Computed values

[r²SCAN] tetragonal Ca₂Rh₅InSi₂ [P4/mbm, no. 127]: EFG Vzz (Ca) = 2.64 ×10²¹ V/m², electric field gradient asymmetry η at the calcium nucleus = 0.87, magnitude of e²qQ/h at the Ca site = 2.60 MHz, highest ν_NQR(Ca) = 0.512 MHz, EFG Vzz (In) = 8.29 ×10²¹ V/m², electric field gradient asymmetry η at the indium nucleus = 0.00
[r²SCAN] monoclinic Ti₂SnS₄ [C2/m, no. 12]: EFG Vzz (Ti) = -1.67 ×10²¹ V/m², electric field gradient asymmetry η at the titanium nucleus = 0.22, magnitude of e²qQ/h at the Ti site = 9.96 MHz, highest ν_NQR(Ti) = 2.12 MHz, EFG Vzz (Sn) = -13.1 ×10²¹ V/m², electric field gradient asymmetry η at the tin nucleus = 0.84
[r²SCAN] tetragonal Sr₃LaAg₄ [P4/mmm, no. 123]: wavelength of the dip in R(λ) = 610 nm, reflectance at the dip minimum = 42 %
[r²SCAN+rVV10] orthorhombic platinum disulfide (PtS₂) [Pbca, no. 61], two-dimensional structure, 4 monolayers: energy of cleavage = 0.4 J/m2
[PBEsol] Mg3Cd3Zn4Sn2 [I4/mmm]: density of states N(E) averaged over approximately EF ± 0.4 eV = 0.338 states/eV per atom, largest normal-mode wavenumber at the simulation cell's Brillouin-zone center = 219.3 cm⁻¹
[r²SCAN] tetragonal InAlP₂ [P4̄m2, no. 115] (remark: signs depend on the cell's orientation): electronic part of the linear electro-optic coefficient r51 = 1.82 pm/V, electronic part of the linear electro-optic coefficient r13 = 1.85 pm/V
[r²SCAN with HSE06 band edges] Zr3O3N2 [Cmcm], Al on Zr's site, site 4c at 0 0.19 0.25 (remark: further charges may be stable): number of unpaired electrons per defect of charge 0 = 1, number of unpaired electrons per defect of charge -1 = 0.00
[r²SCAN] tetragonal YSc₂Pt₉ [P4/mmm, no. 123]: 4d-projected electron count per Y site in the occupied bands = 2.2, mean energy of the filled yttrium 4d states measured from the Fermi level = -3.39 eV, 3d-projected electron count per Sc site in the occupied bands = 1.8, mean energy of the filled scandium 3d states measured from the Fermi level = -3.09 eV, 5d-projected electron count per Pt site in the occupied bands = 9.0, mean energy of the filled platinum 5d states measured from the Fermi level = -3.26 eV
[r²SCAN] trigonal BiAlTeO₆ [P312, no. 149]: EFG Vzz (Bi) = -11.3 ×10²¹ V/m², electric field gradient asymmetry η at the bismuth nucleus = 0.00, magnitude of e²qQ/h at the Bi site = 115 MHz, highest ν_NQR(Bi) = 19.1 MHz, EFG Vzz (Al) = 0.49 ×10²¹ V/m², electric field gradient asymmetry η at the aluminum nucleus = 0.00
[r²SCAN] orthorhombic BaSrRu₂O₆ [Imm2, no. 44], +1.5% axial strain in the [001] direction: distance from strontium to the furthest atom in its first coordination sphere = 3.166 Å, mean lateral strain ε_lat = -0.456 %
[r²SCAN+rVV10] rhombohedral Cd₅SeS₄ [R3m, no. 160]: electron DOS mass mde = 0.14 m₀, effective DOS Nc (T = 300 K) = 1.3e+18 per cm³, energy offset of the second conduction band from the first = 1.06 eV, hole effective mass = 1.1 m₀, mdh* = 2.2 m₀, VB effective density of states at 300 K = 8e+19 per cm³
[HSE06] wurtzite aluminum nitride, S on the N site paired with a native N interstitial (remark: S_N–N_i(+4) has rearranged away from the named sites; S_N–N_i(+4) may not be converged; the host may rearrange around S_N–N_i(+2)): ε(+4/+2) − Ev = 0.66 eV, Ec − ε(+4/+2) = 4.93 eV